Q: What does r2SCAN+D3(BJ) give for GeBiTe3 in R-3, no. 148 (uniaxial strain ε = +1.5% along [1-100])?
A: The computed E_gap is 0.60 eV.

Task: estimate the r²SCAN result for Zr7Bi in Fm-3m, no. 225.
Answer: computed E_gap 0.00 eV